{"compound": "K2Mn(SeO3)2", "space_group": "R-3m", "method": "r2SCAN+U", "volume of the unit cell (hexagonal axes, 33 atoms) [Å³]": 510.2}
{"compound": "Bi4In9Ga3S24", "space_group": "Pm", "method": "r2SCAN+rVV10", "conventional cell volume [Å³]": 941.2, "number of atoms in the cell": 40}
{"compound": "ZrV2C3", "space_group": "Immm", "method": "PBEsol", "unit cell volume (12 atoms) [Å³]": 121.0}
{"compound": "CoPt", "space_group": "Pm-3m", "method": "PBEsol", "unit cell volume (2 atoms) [Å³]": 26.12}
{"compound": "Li2AgSn", "space_group": "F-43m", "method": "r2SCAN", "cell volume V (Z = 4) [Å³]": 280.0}
{"compound": "LuNbGe4", "space_group": "Amm2", "method": "r2SCAN+SOC", "cell volume V [Å³]": 217.0, "number of formula units Z": 2, "volume per atom [Å³]": 18.08}
{"compound": "ordered Sn0.375Ge0.625", "space_group": "Pm", "method": "PBEsol", "conventional cell volume (16 atoms) [Å³]": 433.4}
{"compound": "Mg2ZnTe3", "space_group": "P-3m1", "method": "r2SCAN", "volume of the conventional unit cell [Å³]": 152.4, "number of atoms in the cell": 6, "volume per atom [Å³]": 25.41}
{"compound": "W2HfS5Te", "space_group": "P3m1", "method": "r2SCAN+D3(BJ)", "unit-cell volume (Z = 1) [Å³]": 183.0, "volume per atom [Å³]": 20.33}
{"compound": "Sc4CuAgGa6", "space_group": "Fmm2", "method": "r2SCAN", "cell volume (48 atoms) [Å³]": 840.7}
{"compound": "BeZnPb2As4", "space_group": "I-4", "method": "MACE-MPA-0 (machine-learned potential)", "unit cell volume [Å³]": 404.3, "number of atoms in the cell": 16, "volume per atom [Å³]": 25.27}
{"compound": "Mn9Se8Br2", "space_group": "P2", "method": "r2SCAN+rVV10", "conventional cell volume [Å³]": 482.6, "number of atoms in the cell": 19}
{"compound": "La2YCl3", "space_group": "C2/m", "method": "optPBE-vdW", "cell volume V [Å³]": 745.2, "number of formula units Z": 4, "volume per atom [Å³]": 31.05}
{"compound": "cubic perovskite CsCdF3", "space_group": "Pm-3m", "method": "r2SCAN", "cell volume V (5 atoms) [Å³]": 89.95}
{"compound": "Zr3Fe2Cu", "space_group": "Cmmm", "method": "PET-OMat-S (machine-learned potential)", "unit-cell volume (12 atoms) [Å³]": 196.4}
{"compound": "Ba4Zr3HfO12", "space_group": "P4/mmm", "method": "r2SCAN", "conventional cell volume [Å³]": 296.0, "number of formula units Z": 1}